First-principles data

Q: What does SCAN give for OsMoKO6 [P312]?
A: The unit cell volume is 137.2 Å³ and the number of atoms in the cell is 9.

Q: What does DFT (r2SCAN) give for Sn2Cu4Ca [I4/mcm]?
A: The unit cell volume (Z = 4) is 498.4 Å³ and the volume per atom is 17.80 Å³.

Q: What does PET-OMat-S (machine-learned potential) give for Cu4AuZr [F-43m]?
A: The unit cell volume is 337.7 Å³ and the number of formula units Z is 4.

Task: estimate the DFT (r2SCAN) result for In2Al4P3Sb3 [P3m1].
Answer: unit cell volume 318.1 Å³ and number of formula units Z 1

Q: What does DFT (r2SCAN) give for TaHf3CN3 [Pmm2]?
A: The unit cell volume is 92.26 Å³ and the number of atoms in the cell is 8.

Task: estimate the DFT-PBEsol result for CrCuCl3Br [P1] (remark: not the ground state).
Answer: unit cell volume 148.8 Å³ and number of formula units Z 1

Task: estimate the DFT (r2SCAN) result for W3SnNa10S16 [I-4].
Answer: unit cell volume (Z = 2) 1498 Å³

Task: estimate the GFN1-xTB (tight binding) result for YGa6InN8 [P-42m].
Answer: unit cell volume 207.4 Å³, number of formula units Z 1 and volume per atom 12.96 Å³

Task: estimate the BEEF-vdW result for HgF2 [Fm-3m].
Answer: unit cell volume (Z = 4) 185.2 Å³

Q: What does DFT (r2SCAN) give for In5Ba3Li2 [P4/mbm]?
A: The unit cell volume is 628.8 Å³ and the number of atoms in the cell is 20.

Task: estimate the DFT-PBEsol result for NbFeO4 [Cmmm] (remark: not the ground state).
Answer: unit cell volume 132.4 Å³ and number of atoms in the cell 12

Q: What does r2SCAN+D4 give for Si8Te7S [P-1]?
A: The unit cell volume is 834.9 Å³ and the number of formula units Z is 2.